Simulation summary

| crystal | space group | system | theory | remark | result |
|---|---|---|---|---|---|
| WMn3B4 | Pmm2 | - | DFT-r2SCAN | - | formation energy -0.44 eV/atom |
| 3C-SiC | - | vanadium substitutional on Si | r2SCAN with HSE06 band edges | further charges may be stable | unpaired electrons (charge +1) 0.00; unpaired electrons (charge 0) 1 |
| CaYRhGe2 | C2/m | - | DFT-r2SCAN | - | field gradient Vzz (Ca) -1.79 ×10²¹ V/m²; field gradient's asymmetry (Ca) 0.53; quadrupole coupling size (Ca) 1.77 MHz; highest NQR line (Ca) 0.367 MHz; field gradient Vzz (Y) -3.19 ×10²¹ V/m²; field gradient's asymmetry (Y) 0.69 |
| ordered Ga0.25Al0.75Bi | P-4m2 | in the GaAl3Sb4 lattice | revTPSS | - | calculated band gap 0.00 eV |
| IrZnGa2 | Cmcm | - | DFT-r2SCAN | - | shear modulus 56.9 GPa; Young's modulus 150 GPa; Poisson ratio 0.32; density 10.9 g/cm³; hydrostatic bulk modulus 131 GPa; universal anisotropy index 1.0 |
| La2GeI2 | R-3m | O substitutional on I, growth conditions giving the lowest defect formation energy | r2SCAN+rVV10 with HSE06 band edges | - | formation energy with Fermi level at valence band top (charge +1) 2.21 eV; formation energy with Fermi level at valence band top (charge 0) 2.07 eV; formation energy with Fermi level at valence band top (charge -1) 2.12 eV |
| Y2Pd4ZnGa3 | P-4m2 | - | DFT-r2SCAN | - | field gradient Vzz (Y) 4.07 ×10²¹ V/m²; field gradient's asymmetry (Y) 0.13; field gradient Vzz (Zn) -3.06 ×10²¹ V/m²; field gradient's asymmetry (Zn) 0.00; quadrupole coupling size (Zn) 9.03 MHz; highest NQR line (Zn) 2.71 MHz |
| TiIrPtAl (001) surface | I-4m2 | a half layer of IrPt termination above TiAl | DFT-r2SCAN | - | work function 4.42 eV |
| Ba4Ge2Bi5 | P2/m | - | r2SCAN+rVV10 | - | plasma frequency 3.23 eV; rms Fermi velocity 5.72 ×10⁵ m/s; resistivity times mean free path 28.8 ×10⁻¹⁶ Ω m²; lowest plasma frequency 2.29 eV; highest plasma frequency 4.02 eV; resistivity times mean free path along best axis 21.7 ×10⁻¹⁶ Ω m² |
| V3Cr2W7 | Immm | - | DFT-r2SCAN | - | density of states within about 0.4 eV of the Fermi level 0.492 states/eV per atom |
| SrZn2F6 | P-31m | - | DFT-r2SCAN | - | lattice constant a 5.308 Å; lattice constant c 5.214 Å; density 4.338 g/cm³; mean distance to the nearest neighbour 2.075 Å; shortest distance from F to its first shell of neighbours 2.029 Å; longest distance from F to its first shell of neighbours 2.029 Å |
| Nb2PdGa | P4/mmm | - | DFT-r2SCAN | - | quadrupole coupling size (Pd) 92.0 MHz; highest NQR line (Pd) 27.6 MHz; field gradient Vzz (Ga) -6.65 ×10²¹ V/m²; field gradient's asymmetry (Ga) 0.00; quadrupole coupling size (Ga) 27.5 MHz; highest NQR line (Ga) 13.8 MHz |